{"compound": "Sc3Co2Ge3", "space_group": "Cmcm", "method": "r²SCAN, harmonic", "upper-to-lower edge frequency ratio of the lowest phonon band gap (r2SCAN, 1 if no gap)": 1, "E_ZPE (r2SCAN) [meV per atom]": 35.3, "vib. entropy (298 K, r2SCAN) [J/(mol K)]": 237.6}
{"compound": "cesium tetrabromothallate(III) (CsTlBr4)", "space_group": "P212121", "method": "r²SCAN+rVV10", "phonon contribution to the entropy (T = 50 K) [J/(mol K)]": 91.2, "phonon contribution to the entropy (T = 100 K) [J/(mol K)]": 171.6, "phonon contribution to the entropy (T = 200 K) [J/(mol K)]": 267.0, "phonon contribution to the entropy (T = 298 K) [J/(mol K)]": 325.2, "phonon contribution to the entropy (T = 600 K) [J/(mol K)]": 428.4, "phonon contribution to the entropy (T = 1000 K) [J/(mol K)]": 504.6}
{"compound": "Pd9SnBi2", "space_group": "P4/mmm", "method": "DFT-r2SCAN", "E_above_hull [meV per atom]": 17, "E_coh per atom [eV per atom]": 4.04, "electronic DOS g(EF) [per eV per atom]": 0.56, "bare Sommerfeld coefficient [mJ/(mol K²)]": 15.8, "volumetric mass density [g/cm3]": 12.28, "formation energy per atom including spin-orbit coupling [eV per atom]": -0.273}
{"compound": "ordered Ga0.4Al0.6Sb", "space_group": "Imm2", "method": "PET-OMAD-S (machine-learned potential)", "frequency of the lowest Γ-point optical mode (negative values denote imaginary frequencies) [cm-1]": 48.84, "isotropically averaged linear thermal expansion coefficient (TEC) at 300 K [10⁻⁶/K]": 4.011, "Grüneisen constant γ at 300 K": 0.444, "Cp(300 K) [J/(mol K)]": 46.42, "entropy S at T = 298.15 K [J/(mol K)]": 71.34}
{"compound": "Ba4Zn2Ga3", "space_group": "C2/m", "method": "DFT-r2SCAN", "E_above_hull [meV per atom]": 85, "E_coh per atom [eV per atom]": 2.50, "electronic DOS g(EF) [per eV per atom]": 0.68, "bare Sommerfeld coefficient [mJ/(mol K²)]": 14.49, "volumetric mass density [g/cm3]": 5.24}
{"compound": "NbRhPdCu", "space_group": "I-4m2", "method": "DFT-r2SCAN", "E_above_hull [meV per atom]": 0.0, "E_coh per atom [eV per atom]": 5.34, "electronic DOS g(EF) [per eV per atom]": 0.44, "bare Sommerfeld coefficient [mJ/(mol K²)]": 4.20, "volumetric mass density [g/cm3]": 10.58}
{"compound": "BAlN2", "space_group": "R3m", "method": "DFT-PBEsol", "entropy S at T = 298.15 K [J/(mol K)]": 30.456}
{"compound": "NbW2Mo4", "space_group": "I4mm", "method": "PBEsol+DMFT", "electronic heat capacity coefficient [mJ/(mol K²)]": 6.944}